Computed values

Crystal, Symmetry, Theory, Temperature coefficient of the band gap at 300 K [meV/K], Zero-point renormalisation (ZPR) of Eg [meV], Band gap renormalization at 300 K [meV], Change in band gap from 0 to 300 K [meV], Isotropic average of the electronic dielectric tensor
rhombohedral In1 Mg2 Nb1 O6, R3, r²SCAN, -0.69, -569, -666, -97, 4.20